LaPd2Pt in P4/mmm | DFT (r2SCAN) | density ρ 12.19 g cm⁻³ | decomposition energy (negative if stable) 33 meV/atom | energy of cohesion 5.32 eV per atom | density of states at the Fermi level 0.26 per eV per atom
K2BeO2 in P21/c | r²SCAN+rVV10 | density ρ 2.55 g cm⁻³ | energy of cohesion 4.33 eV per atom
Cd2 Cl6 Hg1 in P-1, No. 2 | r²SCAN+D4 | density ρ 4.59 g cm⁻³ | decomposition energy (negative if stable) 11 meV/atom
Br6 Ge2 Sr1 in R3, No. 146 | vdW-DF-cx | density ρ 4.01 g cm⁻³ | decomposition energy (negative if stable) 59 meV/atom